DFT results

compound; space group; functional; remark; result
MnPtRhSn; I-4m2, no. 119; r²SCAN; -; "unit cell volume (8 atoms) 125.8 Å³; volume per atom 15.73 Å³"
AgBr3; R-3m, no. 166; PET-MAD-S 1.6 (machine-learned potential); -; "unit cell volume (hexagonal axes, Z = 3) 383.0 Å³; volume per atom 31.91 Å³"
CrO4W; C2/m, no. 12; r²SCAN; -; "unit cell volume 250.6 Å³; number of atoms in the cell 24"
SeTe2Zn3; Cc, no. 9; r²SCAN+rVV10; -; "unit cell volume 626.9 Å³; number of atoms in the cell 24"
Cr4O9Tl2; P-3c1, no. 165; PBE+U; -; "unit cell volume 353.1 Å³; number of atoms in the cell 30"
Mn2Cr5SbO12; P-3m1; r²SCAN+U; -; "unit cell volume 437.6 Å³; number of atoms in the cell 40"
Mn6NO; R-3, no. 148; r²SCAN; "not the ground state; doubtful"; "unit cell volume (hexagonal axes) 227.7 Å³; number of atoms in the cell 24"
Cs5FH4; C2/m, no. 12; GGA-PBEsol; -; "unit cell volume 589.9 Å³; number of atoms in the cell 20"
Ag2MgS4Si; I-42m, no. 121; HSE; -; unit cell volume (Z = 2) 349.9 Å³
BiSbTe3; Immm; PET-OMAD-S (machine-learned potential); -; unit cell volume (Z = 4) 633.1 Å³
CoF6W; R-3, no. 148; CHGNet 0.3.0 (machine-learned potential); -; "unit cell volume (hexagonal axes) 347.8 Å³; number of atoms in the cell 24"
AlInPt2Ti2; P-6m2, no. 187; r²SCAN; -; "unit cell volume 98.64 Å³; number of atoms in the cell 6"
B2 HgLi; -; GGA-PBEsol; doubtful; unit cell volume (Z = 1) 35.27 Å³
cubic perovskite lead hafnate; -; DFT-LDA; -; "unit cell volume 67.78 Å³; number of atoms in the cell 5"
Ge3Mg2S6Zn; P2/m, no. 10; GGA-PBEsol; -; "unit cell volume 214.8 Å³; number of atoms in the cell 12"
AgCu6Pt; P4/mmm, no. 123; r²SCAN+SOC; -; unit cell volume (Z = 1) 101.6 Å³